DFT results

Hg₃Se₂Cl₂ in #199; r²SCAN+rVV10 shifted to the HSE06 gap; direct optical absorption onset E_onset at 10 μm⁻¹ 3.76 eV; coefficient of direct absorption for 589 nm light 0.00 per μm; limiting efficiency of a 0.5-micrometre-thick solar cell based on the direct absorption spectrum 2.6 %
AuS₂Cl₂ in #2; r²SCAN+rVV10 shifted to the HSE06 gap; direct optical absorption onset E_onset at 10 μm⁻¹ 1.61 eV; limiting efficiency of a 0.5-micrometre-thick solar cell based on the direct absorption spectrum 29.7 %
RbEuMnO3 in Cmcm; r²SCAN+U shifted to the HSE06 gap; direct optical absorption onset E_onset at 10 μm⁻¹ 1.75 eV; limiting efficiency of a 0.5-micrometre-thick solar cell based on the direct absorption spectrum 25.4 %
RbMgVO₄ in #216; r²SCAN shifted to the HSE06 gap; direct optical absorption onset E_onset at 10 μm⁻¹ 5.53 eV; coefficient of direct absorption for 589 nm light 0.00 per μm; limiting efficiency of a 0.5-micrometre-thick solar cell based on the direct absorption spectrum 0.0 %